Calculated properties

RPBE gives carbon in Fd3̄m a unit-cell volume of 46.24 Å³ and a number of atoms in the cell of 8.
Stillinger-Weber (force field) predicts that HgSTeZn in R3m has a unit-cell volume (hexagonal axes) of 631.4 Å³ and a number of formula units Z of 6.
DFT (PBEsol) gives yttrium disilicide in Fddd a unit-cell volume (Z = 8) of 449.1 Å³.
SevenNet-0 (machine-learned potential) predicts that In7N2P3As2 in Cm has a unit-cell volume (28 atoms) of 662.9 Å³.
r²SCAN+rVV10 predicts that CdCl₃Na in Pnma has a unit-cell volume (20 atoms) of 487.8 Å³ and a volume per atom of 24.39 Å³.
hybrid DFT (HSE06) gives NiRhSc₂ in P4/mmm a unit-cell volume (4 atoms) of 64.45 Å³.
r²SCAN+rVV10 gives Br₁₂Cu₅Pu in C2/m a unit-cell volume of 936.0 Å³ and a number of atoms in the cell of 36.
DFT (PBEsol) gives MnCu3Zn4 in P4/mmm a unit-cell volume of 99.43 Å³ and a number of formula units Z of 1.
DFT (PBEsol) predicts that CdMg₂O₆Zn₃ in R3 has a unit-cell volume (hexagonal axes) of 447.7 Å³ and a number of formula units Z of 3.
HISS predicts that AgAsCu₂Te₄ in I4̄2m has a unit-cell volume (Z = 2) of 446.8 Å³.
AM05 predicts that AuCuZnZr in F4̄3m has a unit-cell volume of 255.4 Å³ and a number of formula units Z of 4.
DFT (r2SCAN) gives LaNaSi₄ in P3̄m1 a unit-cell volume of 134.2 Å³, a number of atoms in the cell of 6 and a volume per atom of 22.36 Å³.
optPBE-vdW gives Al₅NbTi₆ in Cmmm a unit-cell volume (Z = 2) of 396.8 Å³.
r²SCAN+rVV10 predicts that rutile (titania) has a unit-cell volume (6 atoms) of 62.04 Å³.
DFT (PBE) predicts that CSi11 in Pmm2 has a unit-cell volume of 222.6 Å³ and a number of atoms in the cell of 12.
DFT (r2SCAN) predicts that In₂N₆W₃ in P6₃22 has a unit-cell volume of 251.0 Å³, a number of atoms in the cell of 22 and a volume per atom of 11.41 Å³.
DFT (PBEsol) gives NbMoCo2Si2 in Pmn21 a unit-cell volume (Z = 2) of 151.6 Å³.
r²SCAN+rVV10 gives Tl4SnTe3 in I4/mcm a unit-cell volume (Z = 4) of 1015 Å³.
DFT (r2SCAN) predicts that CeCuF₈Rb₂ in P1̄ has a unit-cell volume of 197.4 Å³, a number of atoms in the cell of 12 and a volume per atom of 16.45 Å³.
revTPSS predicts that Ge₄Sn in I4̄m2 has a unit-cell volume (20 atoms) of 509.3 Å³.
DFT (r2SCAN) predicts that potassium tetrasilicate in P6₃/m has a unit-cell volume (30 atoms) of 361.2 Å³.
DFT (r2SCAN) gives YCo3Al2 in P6222 a unit-cell volume of 272.7 Å³ and a number of formula units Z of 3.
OFR2 predicts that 1T-TiSe2 in P-3m1 has a unit-cell volume of 65.49 Å³ and a number of atoms in the cell of 3.
SevenNet-l3i5 (machine-learned potential) gives CoGe₃Pd₃Zr₂ in Amm2 (remark: doubtful: it relaxed to a cell whose proportions differ from the given one's by over 8%) a unit-cell volume (Z = 2) of 296.4 Å³.
TPSS gives Mg₂NiPd in P4/mmm a unit-cell volume (Z = 1) of 59.67 Å³ and a volume per atom of 14.92 Å³.
DFT (r2SCAN) gives CuFe₂Rh₅ in I4/mmm a unit-cell volume (Z = 2) of 213.0 Å³ and a volume per atom of 13.31 Å³.
DFT (PBE) gives AlAs₂In₃P₂ in Pm a unit-cell volume of 211.1 Å³ and a number of formula units Z of 1.
DFT (r2SCAN) gives tau-B₆Co₂₃ a unit-cell volume (Z = 4) of 1116 Å³ and a volume per atom of 9.620 Å³.
DFT (PBEsol) gives NiSc in Pm3̄m a unit-cell volume of 30.48 Å³, a number of atoms in the cell of 2 and a volume per atom of 15.24 Å³.
MACE-MPA-0 (machine-learned potential) gives Cs₂Se₃ in Cmc2₁ a unit-cell volume (20 atoms) of 828.9 Å³.
PBE+D4 predicts that Ag₇Cd₄Cu in P3̄m1 has a unit-cell volume of 224.6 Å³ and a number of atoms in the cell of 12.
DFT (r2SCAN) gives Ca₂CoO₂Se₂Zn in P3m1 (remark: not the ground state) a unit-cell volume (Z = 1) of 147.7 Å³.